DFT results

compound & functional & remark & out-of-plane interlayer force constant per unit area [GPa/nm] \\
\hline
Ta2AgF12 bilayer & r²SCAN+rVV10 & this method failed a lab check: normal stiffness & 49.7 \\